Computed values

* orthorhombic Mg3Hf2TiIr3Al3 [Imm2]: WC (remark: doubtful: it includes the strain energy of another functional's geometry) ΔH_mix relative to MgTiIrAl (F-43m) and MgHfIrAl (F-43m) 0.904 meV/atom